Calculated properties

We ran r2SCAN shifted to the HSE06 gap on Ca3NF3 (Pm-3m) and found that its onset of direct absorption at 10 per μm is 3.83 eV, its direct absorption at 589 nm is 0.00 per μm and its efficiency of an ideal solar cell 0.5 μm thick by direct absorption is 1.5 %.
When La5Ge3 (lanthanum germanide) (#193) is calculated with r2SCAN, the largest atomic moment is 0.14 μB and the size of the spin polarisation at Fermi level is 26 %.
When FrAg4Cl7 (Immm) is calculated with r2SCAN+rVV10, the field gradient Vzz (Fr) is -6.19 ×10²¹ V/m² and the field gradient's asymmetry (Fr) is 0.50.
When Hf2FePd (P4/mmm) is calculated with r2SCAN with spin–orbit coupling, the orbital moments (spins along c, Fe) is 0.041 μB and the orbital moments (spins along a, Fe) is 0.032 μB.